DFT results

Formula; Symmetry; Method; Result
Sn2Ag; Fm-3m; PBE; unit cell volume (12 atoms) 314.4 Å³
NaBeN; Cmce; r2SCAN; conventional cell volume (Z = 8) 259.0 Å³
Ce2NpPuP4; P2/m; r2SCAN; unit cell volume (8 atoms) 198.6 Å³
AuPtScMg; F-43m; MACE-MPA-0 (machine-learned potential); "volume of the conventional unit cell 285.8 Å³; number of atoms in the cell 16"
Cd3SSeTe; Imm2; Stillinger-Weber (force field); "volume of the conventional unit cell 343.7 Å³; number of atoms in the cell 12"
TaNbPt4Al10; Cmmm; PBEsol; "cell volume V 484.1 Å³; number of formula units Z 2; volume per atom 15.13 Å³"
2H-SnS2; P-3m1; PET-OMAD-S+D3(BJ) (machine-learned potential); cell volume (3 atoms) 63.00 Å³
Pt2CeSiP; P4/nmm; PBE; "unit cell volume 178.7 Å³; number of formula units Z 2"